First-principles data

Compound; Symmetry; Method; Reflectivity for light of wavelength 450 nm [%]; Reflectivity for light of wavelength 550 nm [%]; Reflectivity for light of wavelength 633 nm [%]; Reflectivity for light of wavelength 650 nm [%]
BaAgIn2; R3m; r2SCAN meta-GGA; 48; 43; 50; 49
La6MgRu2; C2/m; r2SCAN meta-GGA; 56; 57; 56; 55
MgN6Sc2Ta3; C2/m; r2SCAN meta-GGA; 48; 61; 62; 63
CCa; C2/m; r²SCAN+rVV10; 13; 48; 58; 59
FeMn3N; Pm-3m; r2SCAN meta-GGA; 49; 48; 49; 48
CaPdPtSr; Amm2; r2SCAN meta-GGA; 48; 46; 47; 48
AuGa4La2Pd3; P-4m2; r2SCAN meta-GGA; 50; 59; 63; 64
Ge6Mn6Tm; P6/mmm; r2SCAN meta-GGA; 46; 49; 55; 54
GaSnZr; Cmcm; r2SCAN meta-GGA; 53; 55; 55; 55
Ag2RhY3; P-3m1; r2SCAN meta-GGA; 39; 40; 50; 54
NpFe4Al8; I4/mmm; r2SCAN meta-GGA; 51; 53; 55; 55
GaGeLaSn; Pmmm; r2SCAN meta-GGA; 66; 72; 75; 75
Ta5Ga2Ge; I4/mcm; r2SCAN meta-GGA; 45; 48; 50; 51
CuP3W2; C2/m; r2SCAN meta-GGA; 46; 47; 49; 49
Ir2Zr3; P-3m1; r2SCAN meta-GGA; 40; 48; 49; 50
Mg2Ni3Rh; P63/mmc; r2SCAN meta-GGA; 60; 61; 61; 61